First-principles data

formula  symmetry  system  method  remark  result
Ti3Co  Immm  +3% shear strain between [100] and [001]  WC  -  average DOS within approximately ±0.2 eV of the Fermi level 1.198 states/eV per atom; average v_F 2.409 10⁵ m/s; elastic strain energy 2.734 meV atom⁻¹; shearing stress (τ) 2.036 GPa
ordered Ga0.5Al1.5NSb  P3m1  -  PBEsol  -  average DOS within approximately ±0.2 eV of the Fermi level 0.289 states/eV per atom
WNbS2Se2  C2/m  two-dimensional (2D) nanosheet, 2-layer  LDA  -  average DOS within approximately ±0.2 eV of the Fermi level 0.535 states/eV per atom
PtPdGeSi  Pm  -1% uniaxial strain along [001]  AM05  -  average DOS within approximately ±0.2 eV of the Fermi level 0.253 states/eV per atom
ordered PbGe0.25Sn0.75  Cmm2  uniaxial strain ∥ [001]: +3.6%, transverse dimensions constant  r2SCAN+SOC  -  average DOS within approximately ±0.2 eV of the Fermi level 0.155 states/eV per atom; elastic strain energy 6.957 meV atom⁻¹; uniaxial stress (tension positive) 1.655 GPa
ordered Ta1.5Nb1.5Ir  R32  -  r2SCAN+rVV10  doubtful: the average over energy may be far from the value at the Fermi level itself, and can even change the other way  average DOS within approximately ±0.2 eV of the Fermi level 0.452 states/eV per atom
Cr2Ta2Ti2C3  C2/m  same cell size and shape as Ti2Ta2Nb2C3  r2SCAN-L  -  average DOS within approximately ±0.2 eV of the Fermi level 0.544 states/eV per atom
NiRu2W  P4/mmm  uniaxial strain ∥ [001]: +2%, transverse dimensions constant  HSE06  -  average DOS within approximately ±0.2 eV of the Fermi level 0.344 states/eV per atom; average v_F 7.063 10⁵ m/s; elastic strain energy 7.639 meV atom⁻¹; uniaxial stress (tension positive) 9.141 GPa